Tl2TeO3 [P21/c] was studied in r2SCAN+rVV10, where its EFG tensor eigenvalue V_zz for Te equals -44.6 ×10²¹ V/m² and its Te-site field-gradient asymmetry parameter equals 0.06.

Within r2SCAN+rVV10, NaGaPo2 [I4/mcm] is found to have an EFG tensor eigenvalue V_zz for Po of -80.5 ×10²¹ V/m² and a Po-site field-gradient asymmetry parameter of 0.32.